DFT results

| Crystal | Space group | Case | Theory | Remark | Result |
|---|---|---|---|---|---|
| KTlSrCl6 | P-31c | - | r2SCAN+rVV10 | - | occupied Cl 3p band center relative to the valence band maximum -0.84 eV |
| silicon-oxygen glass (33.3 at.% Si and 66.7 at.% O) | - | Cd dopant on a Si site (Cd_{Si}), site average, EF = 0 at the VBM, chemical potentials from hcp Cd and elemental Si | r²SCAN | the same calculation in HSE06 failed its lab check; a learned potential made the glass | defect formation energy (q = 0) 9.46 eV; defect formation energy (q = -1) 11.78 eV; defect formation energy (q = -2) 14.97 eV |
| C2H7AsO2 | C2/c | - | r2SCAN+rVV10 | - | electron effective mass me* at 11° from c 0.48 m₀; me* at 11° from the (100) plane normal 0.52 m₀; electron effective mass along b 0.55 m₀ |
| AgZn2AlTe4 | I-42m | Si dopant on an Al site (Si_{Al}), at the defect's most favorable μ limit | r2SCAN+rVV10 with HSE06 band edges | further charges may be stable | formation energy for EF in the middle of the band gap 0.76 eV |
| CaSe2O5 | Pbca | C on O's site, site 8c at 0.21 0.21 0.01 | r2SCAN with HSE06 band edges | further charges may be stable | transition level ε(-/2-) measured from the VBM 3.46 eV; transition level ε(-/2-) measured down from the CBM 1.44 eV |
| half-Heusler NdPdBi | - | evaluated at temperature T = 600 K | r2SCAN+rVV10 | - | median free path ℓ of the phonons that carry heat 14 nm; median vg (heat carriers) 1.9 km s⁻¹; median phonon lifetime (heat-carrying modes) 5.8 ps |
| YRh2Si(10-10) slab | P63/mmc | - | r2SCAN+rVV10 | - | γ_surf 2.20 J/m2 |
| aluminum oxide | R-3c | interstitial La diffusion, corundum, triply positive | r²SCAN | r2SCAN's barrier changed by -0.49 eV from the smaller supercell to the larger, so it may not be converged in the cell's size; In r2SCAN a form with the displaced host atom further from the guest, or the host further rearranged, lies up to 0.6 eV below the lowest compact form | three-dimensional migration energy 4.33 eV |
| Hf2TiO6 | P21/c | - | r²SCAN | - | bulk modulus 150 GPa |
| MoCd4 | Im-3m | - | PBEsol | - | lowest zone-centre optic mode frequency (negative when imaginary) 31.73 cm^-1 |
| RaBa2Se3 | P-3m1 | - | r²SCAN | - | cell volume per atom 37.8 Å³/atom |
| chalcopyrite CuBSe2 | - | F dopant on a Se site (F_{Se}) | r2SCAN with HSE06 band edges | - | no-phonon line energy for hole trapping by the defect in charge state 0 1.23 eV; dFC (hole capture, initial charge state 0) 0.40 eV; average phonon energy for hole capture in charge state 0 44 meV; lower bound on the electron–phonon coupling strength (Huang–Rhys S) for hole capture at defect charge 0 9.1; classical nonradiative hole-trapping barrier (defect charge 0 before capture) 0.42 eV; PL peak position for radiative hole capture by the 0 charge state 0.82 eV |